Computed values

Within r2SCAN+U, Fe3(AsO4)2(O2)4 [P1] is found to have a total spin moment per formula unit of 4.00 μB. red bronze KMo3O9 [C2/m, #12] was studied in BEEF-vdW, where its total magnetic moment equals 0.00 μB/formula unit.